Simulation summary

| Crystal | Space group | Case | Theory | Remark | Result |
|---|---|---|---|---|---|
| trigonal As2Mg2Sr | P-3m1, #164 | native As interstitial, at the allowed chemical potentials that minimize its formation energy | r2SCAN+rVV10 with HSE06 band edges | further charges may be stable | formation energy for EF in the middle of the band gap 2.84 eV |
| tetragonal IrRh2Y3 | P4/mmm, #123 | - | r2SCAN | - | d ln M/d ln V 4.34; K 123 GPa |
| half-Heusler GeIrTa | - | +1% isotropic strain within the (110) plane | r2SCAN | - | min. optical phonon freq. at Γ (imag. as negative) 174.2 cm-1; direction-averaged optical dielectric constant 16.60; zero-frequency electronic refractive index (directional average) 4.074 |
| hexagonal N2WZn | P63mc, #186 | T/K = 300 | r2SCAN | - | κL 26 W/(m K); κL (isotopically pure) 27 W/(m K); phonon thermal conductivity for a grain size of 100 nm 16 W/(m K); phonon thermal diffusivity Dph 9.0 mm²/s; volumetric heat capacity at constant volume 2.86 MJ/(m³ K); heat-capacity-weighted anharmonic linewidth (% of frequency) 1.2 |
| tetragonal SiTi2Zn3 | P4/mmm, #123 | - | r2SCAN | the magnetic order is undecided | highest magnetic moment on any atom 0.50 μ_B; saturation magnetisation μ_0M_s 0.06 T; abs((N_↑ − N_↓)/(N_↑ + N_↓)) at EF 12 %; E(lowest non-FM order) − E(FM) -1 meV per magnetic atom |
| monoclinic Mg2N3Ta | C2/m, #12 | (10-1) facet, outermost layer Mg2N3Ta, subsurface Mg2N3Ta, from the bulk band edges | HSE06 | - | surface ionization energy 4.91 eV |
| RbMnCl2F | P4/mmm | - | r2SCAN+U | - | hole eff. mass (ab plane) 7.8 m₀; m*h,∥c 2.5 m₀ |
| tetragonal Fe2LaP2 | I4/mmm, #139 | - | r2SCAN | In frozen waves, with the same functional and other k-points, the mode nearest to the one at 173 cm⁻¹ lies at 202, so that frequency is doubtful | slope of ω(P) for the highest-energy phonon 5.7 cm-1/GPa; Grüneisen parameter γi of the highest-wavenumber mode 1.52; minimum mode Grüneisen parameter γ_min (ω ≥ 50 cm-1) 0.66; bulk modulus of elasticity 94 GPa |